Simulation summary

## Co3H2Y (R-3m)
r2SCAN meta-GGA results
average QTAIM atomic volume of Y: 14.1 Å3
average QTAIM atomic volume of Co: 13.3 Å3
average QTAIM atomic volume of H: 5.3 Å3